[r2SCAN+rVV10] K3InCl4 (#65): m_e* = 0.74 m0
[r2SCAN + SOC] LaY7O12 (I212121), electrons: S (900 K, doping 1e+18 cm⁻³) = -571 μV/K, S (900 K, doping 1e+19 cm⁻³) = -374 μV/K, S (900 K, doping 1e+20 cm⁻³) = -186 μV/K, S (900 K, doping 1e+21 cm⁻³) = -35 μV/K
[r2SCAN+rVV10] C6H15AgF6N3P (#2): n-type DOS effective mass = 1.8 m0, N_c at 300 K = 6e+19 cm^-3, energy difference between the first and second conduction bands = 0.54 eV, hole effective mass m_p* = 2.7 m0, m_dh* = 6.5 m0, valence band effective density of states N_v at 300 K = 4.1e+20 cm^-3
[DFT-LDA] Zr2Al3(100) slab (#43), 4.8 Å thick: calculated energy gap = 0.00 eV
[r2SCAN meta-GGA] RaCuP2O7 (#2): m_e* = 25.00 m0
[PET-OMat-S (machine-learned potential)] Ga2AlPAs2 (Imm2): heat of formation = -0.42 eV atom⁻¹
[r2SCAN+D3(BJ)-ATM] CsSbCl6 (#148), (0001) biaxial strain, ε_∥ = +2.4%, ε_⊥ = 0: ε(0) = 5.7
[r2SCAN meta-GGA] La2Pt4AuSb3 (#115): average net Bader charge per La atom = 1.69 e, average net Bader charge per Pt atom = -1.00 e, average net Bader charge per Au atom = -0.40 e, average net Bader charge per Sb atom = 0.34 e